{"compound": "triclinic KSbSe2", "space_group": "P-1", "method": "vdW-DF-cx", "cell volume [Å³]": 480.5, "number of formula units Z": 4}